Calculated properties

compound  space group  method  long-wavelength limit of the optical refractive index n_∞  clamped-ion dielectric permittivity ε(∞)  refractive index at 589 nm  optical birefringence (λ → ∞)  birefringence at 589 nm  direct absorption onset at α = 1 μm⁻¹ [eV]
Li2In2Se3S  C2  r2SCAN+rVV10 shifted to the HSE06 gap  2.30  5.29  2.45  0.014  0.017  2.80